DFT results

According to r²SCAN, cubic GaAg3 in Pm-3m has a cell volume V of 67.75 Å³ and a number of atoms in the cell of 4.
According to r²SCAN, tetragonal In2Sc2La in P4/mbm has a cell volume V (Z = 2) of 253.7 Å³ and a volume per atom of 25.37 Å³.
At the PET-OMAD-S (machine-learned potential) level, cubic Al2NiRu in Fm-3m shows a cell volume V of 198.5 Å³ and a number of formula units Z of 4.
According to r²SCAN, hexagonal AgCaAs in P-6m2 has a cell volume V of 69.14 Å³ and a number of atoms in the cell of 3.
According to HISS, Mn2FeNi9 in P-3m1 has a cell volume V of 137.3 Å³ and a number of atoms in the cell of 12.
At the GGA-PBEsol level, rhombohedral CuSr2O2I in R-3m shows a cell volume V (hexagonal axes, Z = 3) of 417.5 Å³ and a volume per atom of 23.20 Å³.
According to r2SCAN+rVV10, RbZnScTe3 in Cmcm has a cell volume V of 762.0 Å³ and a number of formula units Z of 4.
According to HSE, tetragonal ordered ScBiTe0.5Se0.5 in P4mm has a cell volume V of 155.5 Å³ and a number of atoms in the cell of 6.
According to r²SCAN, cubic YBaS2 in Fd-3m has a cell volume V (Z = 16) of 1664 Å³.
According to r2SCAN+rVV10, monoclinic Fe2PbI6 in C2/m has a cell volume V (18 atoms) of 642.0 Å³.
According to r²SCAN, cubic Sc5ZnS8 in F-43m has a cell volume V of 1194 Å³, a number of atoms in the cell of 56 and a volume per atom of 21.32 Å³.
At the PET-OMat-S (machine-learned potential) level, CoSn4 in Ccce shows a cell volume V (20 atoms) of 458.6 Å³.